Calculated properties

We ran r2SCAN meta-GGA on Rb3KZn2F9 [P-3m1] and found that its electrons per atom (filled shells, F 2p) is 5.8 and its band centre from the Fermi level (filled shells, F 2p) is -1.89 eV.
When Mg2Pd3Au [Cmmm] is calculated with r2SCAN meta-GGA, the states at the Fermi level per eV per atom of its element (Pd 4d) is 0.14 and the states at the Fermi level per eV per atom of its element (Au 5d) is 0.079.
We ran GFN1-xTB (tight binding) on Ga3BP4 [R3m] and found that its elastic constant C44 is 39.09 GPa, its Poisson's ratio (Hill average) is 0.292, its Vickers hardness (empirical estimate) is 6.058 GPa, its longitudinal speed of sound in a polycrystal is 6.177 km/s, its transverse speed of sound in a polycrystal is 3.349 km/s and its elastic Debye temperature is 410.2 K.
When a Sc2Te3(0 1 3) slab [Fddd] is calculated with r2SCAN meta-GGA, the surface energy is 0.38 J/m².
We ran r2SCAN meta-GGA on Ag2NiF4 [P21/c] and found that its net magnetic moment is 0.00 μB per atom.
We ran r2SCAN+rVV10 on a ZnAl2Te4(100) [I-4]/KYS2(10-14) [R-3m] junction and found that its work of separation is 0.204 J/m², its shortest distance across is 3.51 Å and its interface dipole is 0.135 eV.
We ran G₀W₀@HSE06 on chalcopyrite LiInSe2 [I-42d] and found that its least direct gap by G0W0 from HSE06 is 3.29 eV and its excess of the least direct gap over the band gap by G0W0 from HSE06 is 0.00 eV. As measured, LiInSe2 (orthorhombic, Pna21) has a band gap of 2.86 eV (direct).
When substitutional Ni on the Cd site in CdSe [P63mc] (under growth conditions most conducive to the defect, on the 2a site at (0, 0, 0)) is calculated with r2SCAN+rVV10 with HSE06 band edges, the formation energy with Fermi level in mid gap is 0.63 eV.
We ran r2SCAN+rVV10 on non-crystalline Si0.76Al0.24O1.88 (remark: a learned potential made the glass; the cells have voids; this method failed its lab check; its conductivities tend to be low) and found that its Allen-Feldman thermal conductivity at 300 K is 0.901 W/(m K) and its thermal diffusivity at 300 K is 0.526 mm²/s.
When hole carriers in monoclinic CoSb2 [P21/c] is calculated with HSE06 + spin-orbit coupling, the highest power factor over relaxation time (300 K) is 4.4 ×10¹⁰ W/(m K² s), the highest power factor over relaxation time (600 K) is 16 ×10¹⁰ W/(m K² s) and the highest power factor over relaxation time (900 K) is 29 ×10¹⁰ W/(m K² s).
When Mn3TiO6 [P1] is calculated with r2SCAN+U, the magnetisation is 1.39 T.
When a FeSe2(101) [Pnnm]/BaSnO3(110) [Pm-3m] junction, lattice match 2 is calculated with r2SCAN+rVV10, the work of separation is 1.25 J/m², the shortest distance across is 1.95 Å and the interface dipole is 0.110 eV.